{"compound": "Tl2WO4", "space_group": "F-43m", "method": "r2SCAN+rVV10", "unit cell volume (28 atoms) [Å³]": 525.6}
{"compound": "Zr4N3O", "space_group": "Cmmm", "method": "SOGGA", "volume of the conventional unit cell (16 atoms) [Å³]": 187.8, "volume per atom [Å³]": 11.74}
{"compound": "TiVSi4", "space_group": "F222", "method": "SevenNet-0 (machine-learned potential)", "unit-cell volume [Å³]": 323.7, "number of atoms in the cell": 24}
{"compound": "La2Pd2ZnSn", "space_group": "Pc", "method": "PET-OMat-S (machine-learned potential)", "unit-cell volume [Å³]": 288.2, "number of formula units Z": 2}
{"compound": "Se", "space_group": "P3121", "method": "PBEsol", "unit cell volume [Å³]": 72.17, "number of atoms in the cell": 3}
{"compound": "MgMoTe2Cl2", "space_group": "P3m1", "method": "rev-vdW-DF2", "volume of the conventional unit cell (6 atoms) [Å³]": 146.3}
{"compound": "AlSiTe", "space_group": "C2/m", "method": "LDA", "unit-cell volume [Å³]": 312.6, "number of formula units Z": 4}
{"compound": "ScS", "space_group": "P-6m2", "method": "LDA", "conventional cell volume [Å³]": 33.89, "number of atoms in the cell": 2, "volume per atom [Å³]": 16.94}